DFT results

Calculations on I4/mmm Mn<sub>2</sub>Au(103)/Pa-3 MgSe<sub>2</sub>(100), fit 2 with r2SCAN+rVV10 yield a shortest distance across of 2.33 Å and an interface dipole of -1.14 eV.